formula	space group	functional	net magnetic moment [μB per formula unit]
rhombohedral Ba₃InCmS₆	R-3c	r2SCAN+rVV10	0.00